Calculated properties

We ran r2SCAN with spin–orbit coupling on MgAl2Se4 [No. 166] and found that its intrinsic a-axis conductivity normalised by the relaxation time τ at 900 K is 0.00028 ×10¹⁸ per Ω m s and its intrinsic electrical conductivity in the c direction divided by the relaxation time at 900 K is 8.2e-05 ×10¹⁸ per Ω m s.
We ran r2SCAN on YNiP [No. 187] and found that its K0 is 133 GPa.
We ran r2SCAN on Ti6AuBi2 [No. 189] and found that its mean atomic volume is 19.3 Å3/atom.
When CaHfSe3 [P63/mmc] is calculated with HSE06, the calculated Eg^SOC is 0.09 eV.
When V2PtGa [No. 123] is calculated with r2SCAN, the modulus of rigidity is 45.3 GPa, the Young's modulus E is 124 GPa, the ν is 0.37, the D_calc is 10.6 g/cm3, the bulk modulus B is 165 GPa and the universal anisotropy index A^U is 20.
When CaCoIrGe2 [No. 119] is calculated with r2SCAN, the elastic stiffness constant C11 is 205 GPa, the elastic stiffness constant C12 is 63.5 GPa, the elastic stiffness constant C13 is 65.3 GPa, the elastic stiffness constant C33 is 172 GPa, the elastic stiffness constant C44 is 65.7 GPa and the elastic stiffness constant C66 is 81.9 GPa.
When Ni2TaGa [No. 225] is calculated with r2SCAN (remark: without LO-TO splitting), the highest Γ-point phonon frequency is 199 cm-1.
We ran r2SCAN+rVV10 on ordered Sr0.75Ca0.25Te [No. 65] and found that its average on-site force constant of Sr is 67 N/m, its average on-site force constant of Ca is 53 N/m and its average on-site force constant of Te is 68 N/m.